Y2Ni12P7 (yttrium nickel phosphide) [No. 174] | r2SCAN with the coupling to phonons | linear specific heat coefficient at the r2SCAN level: 34.10 mJ/(mol K²)
intermetallic Sc2Ni2In [No. 127] | r2SCAN with the coupling to phonons | linear specific heat coefficient at the r2SCAN level: 6.89 mJ/(mol K²)
ZrNb2N [P4/nmm] | r2SCAN with the coupling to phonons | linear specific heat coefficient at the r2SCAN level: 15.54 mJ/(mol K²)
intermetallic ScNiIn [No. 51] | r2SCAN with the coupling to phonons | linear specific heat coefficient at the r2SCAN level: 8.91 mJ/(mol K²)
Sc4Ga3Ge (scandium gallium germanide) [No. 44] | r2SCAN with the coupling to phonons | linear specific heat coefficient at the r2SCAN level: 22.08 mJ/(mol K²)
InTi4N3 [P63/mmc] | r2SCAN with the coupling to phonons | linear specific heat coefficient at the r2SCAN level: 4.70 mJ/(mol K²)